{"formula": "Sn2GeSi", "sg": "No. 5", "xc": "DFT (PBEsol)", "cell volume [Å³]": 438.8, "number of formula units Z": 4, "volume per atom [Å³]": 27.42}